Computed values

Formula	Symmetry	Theory	Volume of the conventional unit cell [Å³]	Number of atoms in the cell
CuO	P4$_2$/mmc, tetragonal	hybrid DFT (HSE06)	43.53	4